Computed values

AgTeSeO6 in P-31c, #163 was studied in r²SCAN, where its avg. Bader charge (Ag) equals 0.87 e, its avg. Bader charge (Te) equals 3.32 e, its avg. Bader charge (Se) equals 2.18 e and its avg. Bader charge (O) equals -1.06 e.
Within r²SCAN, L21-Ni2TiAl is found to have an avg. Bader charge (Ni) of -1.49 e, an avg. Bader charge (Ti) of 1.41 e and an avg. Bader charge (Al) of 1.57 e.
Within r²SCAN, NaYMgWO6 in P21, #4 is found to have an avg. Bader charge (Na) of 0.89 e, an avg. Bader charge (Y) of 2.25 e, an avg. Bader charge (Mg) of 1.77 e, an avg. Bader charge (W) of 3.12 e and an avg. Bader charge (O) of -1.34 e.
CaCuPtO4 in Imma was studied in r2SCAN+U, where its avg. Bader charge (Ca) equals 1.58 e, its avg. Bader charge (Cu) equals 1.18 e, its avg. Bader charge (Pt) equals 1.60 e and its avg. Bader charge (O) equals -1.09 e.
Within r²SCAN, PtN2 in Pa-3 is found to have an avg. Bader charge (Pt) of 1.21 e and an avg. Bader charge (N) of -0.61 e.
Within r²SCAN, InGa5 in P4/mmm, #123 is found to have an avg. Bader charge (In) of 0.12 e and an avg. Bader charge (Ga) of -0.02 e.
Within r2SCAN+rVV10, La8Ge3Se4S in R-3m, #166 is found to have an avg. Bader charge (La) of 1.59 e, an avg. Bader charge (Ge) of -1.88 e, an avg. Bader charge (Se) of -1.41 e and an avg. Bader charge (S) of -1.48 e.
C6H8N2O2S2 in P21/c, #14 was studied in r2SCAN+rVV10, where its avg. Bader charge (C) equals 0.27 e, its avg. Bader charge (H) equals 0.08 e, its avg. Bader charge (O) equals -1.37 e, its avg. Bader charge (N) equals -1.35 e and its avg. Bader charge (S) equals 1.61 e.
Within r2SCAN+rVV10, C13H22O4 in P-1, #2 is found to have an avg. Bader charge (C) of 0.27 e, an avg. Bader charge (H) of 0.05 e and an avg. Bader charge (O) of -1.13 e.
scandium oxychloride in Pmmn, #59 was studied in r2SCAN+rVV10, where its avg. Bader charge (Sc) equals 2.07 e, its avg. Bader charge (O) equals -1.37 e and its avg. Bader charge (Cl) equals -0.70 e.
Mn7ZnN2 in P4/mmm, #123 was studied in r²SCAN, where its avg. Bader charge (Mn) equals 0.54 e, its avg. Bader charge (Zn) equals -0.49 e and its avg. Bader charge (N) equals -1.66 e.
Within r2SCAN+U, U2CmO6 in Cc, #9 is found to have an avg. Bader charge (U) of 2.75 e, an average QTAIM charge on Cm of 2.17 e and an avg. Bader charge (O) of -1.28 e.
Within r²SCAN, BaTc2F11 in I4/mcm, #140 is found to have an avg. Bader charge (Ba) of 1.80 e, an avg. Bader charge (Tc) of 2.59 e and an avg. Bader charge (F) of -0.63 e.
K2TlNpO5 in Immm, #71 was studied in r²SCAN, where its avg. Bader charge (K) equals 0.85 e, its avg. Bader charge (Tl) equals 0.78 e, its avg. Bader charge (Np) equals 2.89 e and its avg. Bader charge (O) equals -1.08 e.
Zr3S4 in P-1, #2 was studied in r²SCAN, where its avg. Bader charge (Zr) equals 1.82 e and its avg. Bader charge (S) equals -1.37 e.
KGa3I8 in C2/m was studied in r2SCAN+rVV10, where its avg. Bader charge (K) equals 0.86 e, its avg. Bader charge (Ga) equals 0.90 e and its avg. Bader charge (I) equals -0.45 e.
Within r2SCAN+rVV10, C26H36Cd2N2Se6 in P-1, #2 is found to have an avg. Bader charge (N) of -1.05 e, an avg. Bader charge (H) of 0.07 e, an avg. Bader charge (Cd) of 0.74 e, an avg. Bader charge (C) of 0.00 e and an avg. Bader charge (Se) of -0.31 e.
Within r²SCAN, CsScO2 in I-42d, #122 is found to have an avg. Bader charge (Cs) of 0.82 e, an avg. Bader charge (Sc) of 2.00 e and an avg. Bader charge (O) of -1.41 e.
HfZrSi2 in Pmc21, #26 was studied in r²SCAN, where its avg. Bader charge (Hf) equals 1.36 e, its avg. Bader charge (Zr) equals 1.35 e and its avg. Bader charge (Si) equals -1.35 e.
La2Co7 in R-3m, #166 was studied in r²SCAN, where its avg. Bader charge (La) equals 1.26 e and its avg. Bader charge (Co) equals -0.36 e.
Within r2SCAN+U, Sm2Co(SO4)2(TeO3)2 in P-1, #2 is found to have an avg. Bader charge (Sm) of 2.33 e, an avg. Bader charge (Co) of 1.45 e, an avg. Bader charge (Te) of 2.40 e, an avg. Bader charge (S) of 4.09 e and an avg. Bader charge (O) of -1.36 e.
Within r²SCAN, Ti2FeAl3 in P63/mmc, #194 is found to have an avg. Bader charge (Ti) of 1.09 e, an avg. Bader charge (Fe) of -2.89 e and an avg. Bader charge (Al) of 0.23 e.
CaMnOSe in Cmc21, #36 was studied in r²SCAN, where its avg. Bader charge (Ca) equals 1.54 e, its avg. Bader charge (Mn) equals 1.25 e, its avg. Bader charge (O) equals -1.43 e and its avg. Bader charge (Se) equals -1.37 e.
Within r2SCAN+rVV10, C2HAg2ClN2S2 in P21/c is found to have an avg. Bader charge (Ag) of 0.54 e, an avg. Bader charge (C) of 0.32 e, an avg. Bader charge (N) of -0.77 e, an avg. Bader charge (H) of 0.20 e, an avg. Bader charge (S) of 0.14 e and an avg. Bader charge (Cl) of -0.65 e.